DFT results

Calculations on MnMoO4 (No. 13) with MACE-MPA-0 (machine-learned potential) (remark: not the ground state) yield a unit-cell volume (12 atoms) of 145.4 Å³ and a volume per atom of 12.12 Å³.